{"formula": "luzonite-type In0.75Ga0.25As", "sg": "P-43m, #215", "xc": "r²SCAN+rVV10", "mean phonon frequency (In) [cm-1]": 123, "mean phonon frequency (Ga) [cm-1]": 163, "mean phonon frequency (As) [cm-1]": 176}
{"formula": "ordered Mg0.125Zn0.875Se", "sg": "F-43m, #216", "xc": "r2SCAN meta-GGA", "mean phonon frequency (Mg) [cm-1]": 268, "mean phonon frequency (Zn) [cm-1]": 144, "mean phonon frequency (Se) [cm-1]": 158}
{"formula": "Sr11In7", "sg": "Fm-3m", "xc": "r2SCAN meta-GGA", "mean phonon frequency (Sr) [cm-1]": 81, "mean phonon frequency (In) [cm-1]": 79}
{"formula": "BaGe7P12", "sg": "R-3, #148", "xc": "r2SCAN meta-GGA", "mean phonon frequency (Ba) [cm-1]": 55, "mean phonon frequency (Ge) [cm-1]": 192, "mean phonon frequency (P) [cm-1]": 288}
{"formula": "InAsO3", "sg": "R3m, #160", "xc": "r2SCAN meta-GGA", "mean phonon frequency (In) [cm-1]": 167, "mean phonon frequency (As) [cm-1]": 231, "mean phonon frequency (O) [cm-1]": 432}
{"formula": "Cu2MnGeTe4", "sg": "I-42m, #121", "xc": "r²SCAN+rVV10", "mean phonon frequency (Cu) [cm-1]": 130, "mean phonon frequency (Mn) [cm-1]": 154, "mean phonon frequency (Ge) [cm-1]": 174, "mean phonon frequency (Te) [cm-1]": 114}
{"formula": "BeSnN2", "sg": "Pna2_1, #33", "xc": "r2SCAN meta-GGA", "mean phonon frequency (Be) [cm-1]": 574, "mean phonon frequency (Sn) [cm-1]": 194, "mean phonon frequency (N) [cm-1]": 563}
{"formula": "MnCu7", "sg": "Fm-3m, #225", "xc": "r2SCAN meta-GGA", "mean phonon frequency (Mn) [cm-1]": 207, "mean phonon frequency (Cu) [cm-1]": 162}
{"formula": "CsGaS3", "sg": "P2_1/c, #14", "xc": "r²SCAN+rVV10", "mean phonon frequency (Cs) [cm-1]": 49, "mean phonon frequency (Ga) [cm-1]": 188, "mean phonon frequency (S) [cm-1]": 237}
{"formula": "Mg2PdO4", "sg": "Cmmm, #65", "xc": "r2SCAN meta-GGA", "mean phonon frequency (Mg) [cm-1]": 313, "mean phonon frequency (Pd) [cm-1]": 281, "mean phonon frequency (O) [cm-1]": 472}
{"formula": "AgCuHgSnTe4", "sg": "I-4, #82", "xc": "r²SCAN+rVV10", "mean phonon frequency [cm-1]": 104, "Debye temperature of the mean phonon frequency [K]": 200, "widest phonon gap [cm-1]": 18, "zero point energy [meV/atom]": 19.3, "isochoric specific heat at 298 K [J/(g K)]": 0.194}
{"formula": "K2AgBi", "sg": "Cmcm, #63", "xc": "r²SCAN+rVV10", "mean phonon frequency (K) [cm-1]": 98, "mean phonon frequency (Ag) [cm-1]": 77, "mean phonon frequency (Bi) [cm-1]": 69}
{"formula": "Pt2NiGe", "sg": "Fmmm, #69", "xc": "r2SCAN meta-GGA", "mean phonon frequency [cm-1]": 139, "Debye temperature of the mean phonon frequency [K]": 267, "widest phonon gap [cm-1]": 0, "zero point energy [meV/atom]": 25.9, "isochoric specific heat at 298 K [J/(g K)]": 0.183}
{"formula": "CsNO2", "sg": "P3_121, #152", "xc": "r2SCAN meta-GGA", "mean phonon frequency (Cs) [cm-1]": 57, "mean phonon frequency (N) [cm-1]": 617, "mean phonon frequency (O) [cm-1]": 379}
{"formula": "LaMn2SiN", "sg": "Cmcm, #63", "xc": "r2SCAN meta-GGA", "mean phonon frequency [cm-1]": 245, "Debye temperature of the mean phonon frequency [K]": 470, "widest phonon gap [cm-1]": 228, "zero point energy [meV/atom]": 45.5, "isochoric specific heat at 298 K [J/(g K)]": 0.375}
{"formula": "In6WO12", "sg": "R-3, #148", "xc": "r2SCAN meta-GGA", "mean phonon frequency (In) [cm-1]": 166, "mean phonon frequency (W) [cm-1]": 182, "mean phonon frequency (O) [cm-1]": 432}
{"formula": "Y3NS3", "sg": "Pnma, #62", "xc": "r2SCAN meta-GGA", "mean phonon frequency (Y) [cm-1]": 157, "mean phonon frequency (N) [cm-1]": 473, "mean phonon frequency (S) [cm-1]": 227}
{"formula": "Cu2NiGeO4", "sg": "P2/m, #10", "xc": "r²SCAN+U", "mean phonon frequency (Cu) [cm-1]": 165, "mean phonon frequency (Ni) [cm-1]": 247, "mean phonon frequency (Ge) [cm-1]": 275, "mean phonon frequency (O) [cm-1]": 508}
{"formula": "LiCuF4", "sg": "P21/c", "xc": "r2SCAN meta-GGA", "mean phonon frequency (Li) [cm-1]": 299, "mean phonon frequency (Cu) [cm-1]": 290, "mean phonon frequency (F) [cm-1]": 307}
{"formula": "SrAlSiH", "sg": "P3m1", "xc": "r2SCAN meta-GGA", "mean phonon frequency (Sr) [cm-1]": 110, "mean phonon frequency (Al) [cm-1]": 284, "mean phonon frequency (Si) [cm-1]": 262, "mean phonon frequency (H) [cm-1]": 1005}
{"formula": "NiGaS2", "sg": "I2_12_12_1, #24", "xc": "r2SCAN meta-GGA", "mean phonon frequency (Ni) [cm-1]": 150, "mean phonon frequency (Ga) [cm-1]": 174, "mean phonon frequency (S) [cm-1]": 284}
{"formula": "Sr3As2", "sg": "Pnma, #62", "xc": "r²SCAN+rVV10", "mean phonon frequency (Sr) [cm-1]": 109, "mean phonon frequency (As) [cm-1]": 123}
{"formula": "orthorhombic Y2TiO5", "xc": "r2SCAN meta-GGA", "mean phonon frequency (Y) [cm-1]": 186, "mean phonon frequency (Ti) [cm-1]": 371, "mean phonon frequency (O) [cm-1]": 425}
{"formula": "Ag2Mn2GeS6", "sg": "C2/m", "xc": "r2SCAN meta-GGA", "mean phonon frequency (Ag) [cm-1]": 70, "mean phonon frequency (Mn) [cm-1]": 183, "mean phonon frequency (Ge) [cm-1]": 167, "mean phonon frequency (S) [cm-1]": 240}